Simulation summary

antifluorite Na$_{2}$Se [Fm$\bar{3}$m] was studied in PET-OMAD-S (machine-learned potential), where its directionally averaged linear coefficient of thermal expansion (CTE) at 300 K equals 31.12 ppm/K, its macroscopic Grüneisen parameter at 300 K equals 1.445, its constant-pressure heat capacity at 300 K equals 74.91 J/(mol K) and its S_298.15 equals 113.31 J/(mol K).
Within DFT (r2SCAN), B2 ZnYb is found to have an E above hull of 0.0 meV per atom, a cohesive energy E$_{c}$ of 2.11 eV/atom, a DOS at E$_{F}$ of 0.87 per eV per atom, an unrenormalized Sommerfeld coefficient γ$_{0}$ of 4.10 mJ/(mol K²), a density of 8.89 g/cm3 and an E$_{form}$ (SOC) of -0.384 eV/atom.